When cubic barium metal (No. 229) is calculated with DFT-r2SCAN, the unit cell volume is 130.3 Å³ and the number of atoms in the cell is 2.

When tetragonal Cu₄KS₃ (No. 123) is calculated with MACE-MPA-0 (machine-learned potential), the unit cell volume is 143.0 Å³ and the number of atoms in the cell is 8.

We ran DFT-PBE on cubic Cu₂Mn (No. 227) and found that its unit cell volume (24 atoms) is 314.2 Å³ and its volume per atom is 13.09 Å³.

We ran DFT-r2SCAN on hexagonal Al₂Pt₃La (No. 191) and found that its unit cell volume (Z = 1) is 108.9 Å³.

We ran DFT-PBE on orthorhombic NiPtFeMn (No. 47) and found that its unit cell volume (Z = 1) is 52.42 Å³.

When KNbS3 (P21/m) is calculated with r²SCAN+rVV10, the unit cell volume (10 atoms) is 255.7 Å³.

When monoclinic aluminum molybdate (No. 14) is calculated with revPBE+D3 (remark: D3 may have made this false), the unit cell volume (Z = 8) is 1994 Å³ and the volume per atom is 14.66 Å³.

We ran r²SCAN+SOC on monoclinic VCsCl₆ (No. 12) and found that its unit cell volume (16 atoms) is 496.5 Å³.

When tetragonal NiRh₂LaB (No. 123) is calculated with DFT-r2SCAN, the unit cell volume (Z = 1) is 74.13 Å³ and the volume per atom is 14.83 Å³.

When triclinic VCuCs₂Te₃S (No. 2) is calculated with DFT-r2SCAN, the unit cell volume (32 atoms) is 1165 Å³ and the volume per atom is 36.42 Å³.

When Ba2SrAu (Amm2) is calculated with DFT-r2SCAN, the unit cell volume (Z = 2) is 385.0 Å³.

When monoclinic TiMg₈Si₃O₁₆ (No. 6) is calculated with MACE-MPA-0+D3(BJ) (machine-learned potential), the unit cell volume is 298.5 Å³ and the number of atoms in the cell is 28.